DFT results

At the BEEF-vdW level, BaHgSe2 (Pmc2_1) shows a unit cell volume of 532.6 Å³ and a number of formula units Z of 4.

At the PBE+D3(BJ) level, InBPSb (R3m) shows a cell volume V (hexagonal axes) of 259.4 Å³ and a number of formula units Z of 3.